Computed values

Task: estimate the r²SCAN result for Sc5Ru3 (P63/mcm).
Answer: total spin moment per formula unit 0.00 μB